Simulation summary

According to DFT-PBEsol, the zirconium titanium germanide Zr₂Ti₃Ge₄ in P2₁/c, monoclinic has a conventional cell volume of 299.7 Å³ and a number of atoms in the cell of 18.
According to DFT (r2SCAN), Zn₄MnSe₄S in Imm2, orthorhombic has a conventional cell volume (20 atoms) of 450.0 Å³ and a volume per atom of 22.50 Å³.
At the HISS level, CoPdAu₂In intermetallic in P3m1, trigonal shows a conventional cell volume (Z = 1) of 92.23 Å³ and a volume per atom of 18.45 Å³.
According to DFT (r2SCAN), U2MoO7(PO4) in I-4m2 has a conventional cell volume (Z = 2) of 612.0 Å³.
According to DFT (r2SCAN), the strontium palladium gold silicide SrPdAuSi₂ in I4̄m2, tetragonal has a conventional cell volume (10 atoms) of 191.0 Å³.
At the r²SCAN+U+rVV10 level, the rubidium chromium chloride RbCrCl₃ in C2/m, monoclinic shows a conventional cell volume (Z = 4) of 517.6 Å³.
According to DFT (r2SCAN), ordered Cd₂Mg₀.₅Hg₀.₅BeTe₄ in Imm2, orthorhombic has a conventional cell volume (32 atoms) of 1013 Å³ and a volume per atom of 31.66 Å³.
At the r²SCAN+rVV10 level, MgScGaCl6 in P-31c shows a conventional cell volume of 459.9 Å³ and a number of atoms in the cell of 18.